Simulation summary

With HSEsol, we obtain for Ta2CuAgAl2 in C2/m a calculated E_gap of 0.00 eV.
Calculations on RbAg2F3 in Pmmn with DFT-r2SCAN yield an energy above the convex hull of 33 meV per atom, a cohesion energy of 3.24 eV per atom and a density of 5.76 g/cm³.
With DFT-r2SCAN, we obtain for Pd2AgAu in I4/mmm a volume-specific absorption cross-section σ_abs/V of a small sphere in H₂O (400–700 nm) of 21 μm²/μm³ and a volume-specific absorption cross-section σ_abs/V of a small sphere in H₂O (700–1350 nm) of 5.5 μm²/μm³.
Calculations on MnRh3Al4 in Pmmm with DFT-r2SCAN yield a Mn-site V_zz of -2.90 ×10²¹ V/m², a Mn quadrupolar asymmetry parameter η_Q of 0.07, a size of the Mn NMR quadrupolar coupling C_Q of 23.1 MHz and a highest ν_NQR(Mn) of 6.93 MHz.
Calculations on P on Si's site next to interstitial Si in diamond cubic Si in Fd-3m with DFT-HSE06 (remark: P_Si–Si_i(+1) has rearranged away from the named sites) yield a total magnetic moment in charge state +1 of 0 μB.
With DFT-r2SCAN, we obtain for Ca2Sn3O8 in P6_3mc a frequency of the highest polar LO mode of 662 1/cm.
With DFT-r2SCAN, we obtain for YMgIn3SnN6 in P3 a formation energy of -0.49 eV per atom.
With DFT-r2SCAN, we obtain for K2LiInMo3O12 in P2_1 a formation energy of -2.21 eV per atom.